Calculated properties

orthorhombic La2MgZnSe5 (space group Cmc2_1) by r2SCAN → slope of E_g versus pressure -23.1 meV/GPa, calculated volume deformation potential of the band gap a_V 1.49 eV, calculated derivative of the smallest direct gap with respect to ln V 0.74 eV, inverse volume compressibility 64.7 GPa
cubic Cs2RbIrCl6 (space group Fm-3m) by HSE12 → calculated smallest valence-to-conduction band gap at the same k-point 4.133 eV
TiNb2Sn (space group P4/mmm) by r2SCAN → number of electrons in occupied 3d states per Ti atom 2.9, band center ε_3d − E_F of occupied Ti states -1.51 eV, number of electrons in occupied 4d states per Nb atom 4.4, band center ε_4d − E_F of occupied Nb states -1.90 eV, number of electrons in occupied 5s states per Sn atom 1.2, band center ε_5s − E_F of occupied Sn states -8.54 eV
monoclinic In2Sn2S5 (space group C2/m) by r2SCAN+rVV10 → number of electrons in occupied 3p states per S atom 4.6, normalized first moment of the occupied S 3p projected density of states about the VBM -3.79 eV
monoclinic Rb3Ca2CuCl9 (space group C2/m) by r2SCAN+rVV10 → magnetic moment per atom 0.07 μB/atom
inverse spinel dimagnesium titanate (space group Imma) by HSE06 → high-frequency dielectric constant 3.63, real part of the refractive index 1.91, optical birefringence 0.223, normal-incidence reflectivity from ε_∞ 0.097, clamped-ion polarisability 8.36 Å³ per formula unit; vs measured: Mg2TiO4 (cubic, Fd-3m): refractive index 1.959 (at 589 nm)
La2Pd3CuSn4 (space group P-4m2) by r2SCAN → density of states at the Fermi level 0.44 per eV per atom
hexagonal Fe6In2SnSb (space group P-6m2) by GAM → electronic DOS in a window of about ±0.2 eV centered on the Fermi energy 0.909 states/eV per atom, spin polarization ratio near the Fermi energy -70.55 %, largest local magnetic moment (spin contribution) 2.881 Bohr magnetons
orthorhombic BaCu3In2 (space group Cmcm) by r2SCAN → V_zz(Ba) 2.80 ×10²¹ V/m², asymmetry parameter of the electric field gradient at Ba 0.66, Ba NQCC (absolute value) 16.0 MHz, max. NQR freq. (Ba) 8.54 MHz, V_zz(In) 3.77 ×10²¹ V/m², asymmetry parameter of the electric field gradient at In 0.33
tetragonal LaPdHgGa2 (space group I-4m2) by r2SCAN → a 4.476 Å, lattice parameter c 10.46 Å, crystallographic density D_x 9.271 g cm⁻³, avg. NN distance r_NN 2.721 Å
orthorhombic TaCu (space group Pmmn) by r2SCAN → closest Cu–Cu contact distance 2.61 Å, closest Ta–Cu contact distance 2.66 Å
monoclinic Sc6SnAs2Te3 (space group C2/m) by r2SCAN → number of electrons in occupied 4s states per As atom 1.6, band center ε_4s − E_F of occupied As states -11.50 eV, number of electrons in occupied 4p states per As atom 4.1, band center ε_4p − E_F of occupied As states -3.42 eV, number of electrons in occupied 5s states per Te atom 1.7, band center ε_5s − E_F of occupied Te states -12.39 eV
trigonal GaAlN2 (space group P3m1) by r2SCAN → slope of E_g versus pressure 37.2 meV/GPa, calculated volume deformation potential of the band gap a_V -7.60 eV, calculated derivative of the smallest direct gap with respect to ln V -7.60 eV, inverse volume compressibility 205 GPa; vs measured: Al0.5Ga0.5N (alloy, P63mc): pressure slope of the gap 40 meV/GPa
triclinic CH6N6O5 (space group P-1) by r2SCAN+rVV10 → calculated energy gap 3.50 eV
HfSnTe3S (space group P-1) by r2SCAN (remark: doubtful: it includes the strain energy of another functional's geometry) → excess enthalpy over a mechanical mixture of C2/m HfSnS4 and C2/m HfSnTe4 6.554 meV per atom
triclinic AgS3Br (space group P-1) by r2SCAN+rVV10 shifted to the HSE06 gap → refractive index for 589 nm light polarised at an angle of 45° to the b-axis 2.13, n(589 nm) at 45° from c 2.17, refractive index at 589 nm in a direction 3° from the a axis 2.66
molybdenite (moly disulfide) (space group P6_3/mmc), complex of substitutional Re on the Mo site and substitutional F on the S site (Re_{Mo}–F_{S}) by HSE06 (remark: the donor level of Re_Mo is probably too deep) → binding energy (Fermi level at the valence band maximum, positive = bound) -0.50 eV, binding energy (Fermi level in the middle of the gap, positive = bound) 0.44 eV, binding energy (Fermi level at the conduction band minimum, positive = bound) 0.70 eV, binding energy (neutral pair from neutral constituents, positive = bound) 0.73 eV
rhombohedral K3Na3SrI8 (space group R-3m) by r2SCAN+rVV10 → atomic volume 40.0 Å³/atom
tetragonal V4Co5As5 (space group I-4), at T = 300 K by r2SCAN → κ_L,a 18 W m⁻¹ K⁻¹, κ_L,b 18 W m⁻¹ K⁻¹, κ_ph ∥ c 19 W m⁻¹ K⁻¹
orthorhombic Cs2ZrSe3 (space group Cmcm) by HSE06 → a 13.37 Å, length of lattice vector b 9.565 Å, lattice parameter c 7.177 Å, crystallographic density D_x 4.299 g cm⁻³, avg. NN distance r_NN 2.934 Å
monoclinic Bi4GeS7 (space group Cm) by r2SCAN+rVV10 → calculated energy gap 1.02 eV
orthorhombic SrNiIn2 (space group Cmcm) by r2SCAN → reflectivity at 450 nm 55 %, reflectivity at 550 nm 60 %, reflectivity at 633 nm 64 %, reflectivity at 650 nm 64 %
orthorhombic VWNi6 (space group Pmm2) by r2SCAN → avg. Bader vol. (V) 9.2 Å3, avg. Bader vol. (W) 13.3 Å3, avg. Bader vol. (Ni) 11.2 Å3
NaP15 (space group P-1), Se on P's site, site 2i at 0.11 0.91 0.35 by r2SCAN+rVV10 with HSE06 band edges → ZPL energy for hole capture by the 0 charge state 1.48 eV, relaxation energy for hole capture in charge state 0 0.53 eV, average vibrational quantum for hole capture by a center of charge 0 21 meV, lower limit on the Huang–Rhys factor for hole capture by a center of charge 0 25.5, classical NMP hole-capture barrier (initial charge state 0) 0.42 eV, luminescence peak if a centre of charge 0 captures a hole radiatively 0.95 eV
YAgAl (space group Pnma) by r2SCAN → Y 4d PDOS at E_F (states/eV/Y atom) 0.81, Ag 4d PDOS at E_F (states/eV/Ag atom) 0.074, Al 3p PDOS at E_F (states/eV/Al atom) 0.51
tetragonal Ba2CoGe2O7 (space group P-42_1m), (100) slab, O-terminated, with Ba beneath by r2SCAN+U → E_CBM − E_SS (lowest unoccupied surface state) 0.14 eV, isotropic part of the surface stress tensor (positive for tension) 0.8 N/m
orthorhombic Nb12InSb3 (space group Pmmm) by r2SCAN → reflectivity at 450 nm 55 %, reflectivity at 550 nm 55 %, reflectivity at 633 nm 57 %, reflectivity at 650 nm 57 %
tetragonal Sc2PdIn (space group P4/mmm) by r2SCAN → width of the hyperbolic frequency range 0.00 eV, average interband contribution to Im(ε) in the 800–2500 nm range 27
tetragonal TaNb7Pt4 (space group I4mm) by r2SCAN+SOC → calculated energy gap 0.00 eV
monoclinic YSc5N6 (space group C2/m) by r2SCAN + spin-orbit coupling (remark: The undoped crystal's own electrons and holes change the coefficient by 10 μV/K or more up to 10¹⁹ per cm³ at 600 K and up to 10²⁰ at 900 K, and the second set's often at heavier doping and lower temperature too. Those values, of which some even have their sign reversed, hang on the gap, and on giving electrons and holes the same relaxation time. r2SCAN usually makes a gap too narrow. HSE06 gives these bands a gap of 0.94 eV) → S (undoped, third-best conducting axis, 300 K) -187 uV/K, S (undoped, third-best conducting axis, 600 K) -119 uV/K, S (undoped, third-best conducting axis, 900 K) -91 uV/K
tetragonal CuPd5As (space group P4/mmm) by SevenNet-0 (machine-learned potential) → lowest optical-branch frequency at the BZ center (negative for an imaginary mode) 77.79 cm^-1
trigonal GaAl5N6 (space group P3m1), substitutional C on the N site (C_{N}) (site 5 of 6), C doping level: 5.56% by r2SCAN → calculated widest band gap in the vicinity of the Fermi level 3.634 eV, calculated HOMO-LUMO gap 0.000 eV